r²SCAN+D4 gives AgHg2AsCl2 (I-42d) a conventional cell volume of 685.0 Å³ and a number of atoms in the cell of 24.
r²SCAN+U+rVV10 predicts that Fe9(OH)27·5H2O (P1) has a unit-cell volume of 627.9 Å³ and a number of atoms in the cell of 78.
PBEsol predicts that GdPt2 (Fd-3m) has a volume of the unit cell (Z = 8) of 441.2 Å³ and a volume per atom of 18.38 Å³.
HSEsol predicts that YNiGe$_3$ (Cmmm, #65) has a unit cell volume of 345.4 Å³, a number of atoms in the cell of 20 and a volume per atom of 17.27 Å³.
PET-OMat-S (machine-learned potential) predicts that HfTaZrN$_3$ (P3m1, #156) has a volume of the unit cell (6 atoms) of 68.96 Å³.
r²SCAN gives NiMnTeO$_6$ (P4$_2$nm, #102) a unit-cell volume (18 atoms) of 183.8 Å³.
r²SCAN+rVV10 gives Pb26HgS27 (Fm-3m) a volume of the conventional unit cell of 5631 Å³, a number of atoms in the cell of 216 and a volume per atom of 26.07 Å³.
PBEsol gives zinc monoxide (F$\bar{4}$3m, #216) a cell volume (Z = 4) of 94.75 Å³.
PET-OMat-S (machine-learned potential) gives MnFe$_2$Ni$_8$ (C2/m, #12) a unit cell volume of 245.1 Å³ and a number of atoms in the cell of 22.
r²SCAN gives KTeSe (I-42d) a unit cell volume (48 atoms) of 1750 Å³ and a volume per atom of 36.45 Å³.
r²SCAN predicts that CdMn$_{31}$N$_{32}$ (I4/mmm, #139) has a cell volume of 1192 Å³ and a number of atoms in the cell of 128.
HSE06 gives BaMn2Sn2 (I4/mmm) a cell volume (10 atoms) of 274.4 Å³ and a volume per atom of 27.44 Å³.
r²SCAN predicts that Nb$_2$W$_2$CN (P4mm, #99) has a volume of the conventional unit cell of 76.38 Å³ and a number of atoms in the cell of 6.
PBEsol predicts that MoCoB (Pnma, #62) has a volume of the conventional unit cell (12 atoms) of 119.5 Å³.
PBE gives Ti3CoPd2Ge3 (Amm2) a cell volume (Z = 2) of 273.0 Å³.
PET-OMat-S (machine-learned potential) gives Cd$_3$Mg$_2$SeTe$_4$ (R3m, #160) a conventional cell volume (hexagonal axes) of 1028 Å³, a number of formula units Z of 3 and a volume per atom of 34.28 Å³.
PBEsol predicts that BAlN$_2$ (Pmc2$_1$, #26) has a unit cell volume of 64.36 Å³ and a number of formula units Z of 2.
MS0 predicts that Zr$_3$Te (P4/mmm, #123) has a volume of the conventional unit cell of 100.5 Å³ and a number of atoms in the cell of 4.
r²SCAN predicts that Fe7Co (Pmmm) has a unit-cell volume of 92.80 Å³ and a number of atoms in the cell of 8.
r²SCAN gives lanthanum yttriate (P3m1, #156) a unit cell volume (5 atoms) of 74.94 Å³ and a volume per atom of 14.99 Å³.
Stillinger-Weber (force field) predicts that CdZn$_5$Se$_6$ (R3, #146) has a volume of the unit cell (hexagonal axes) of 846.8 Å³, a number of formula units Z of 3 and a volume per atom of 23.52 Å³.
PBE gives γ-lithium aluminium oxide a unit-cell volume of 172.3 Å³ and a number of formula units Z of 4.
r²SCAN gives Sr2CrReO6 (Fm-3m) a unit-cell volume (40 atoms) of 476.0 Å³.
PBEsol predicts that MnFe$_2$Pt (I4/mmm, #139) (remark: not the ground state) has a unit-cell volume (Z = 2) of 102.2 Å³.